Calculated properties

| crystal | symmetry | system | theory | OH adsorption energy (BEEF-vdW) [eV] | E$_{ads}$(Cl) from BEEF-vdW [eV] | ΔE_Cl* − ΔE_OH* (BEEF-vdW) [eV] |
|---|---|---|---|---|---|---|
| NiCuSb2 | P-3m1 | (10-10) surface | BEEF-vdW, on RPBE's structures | 0.38 | -0.40 | -0.78 |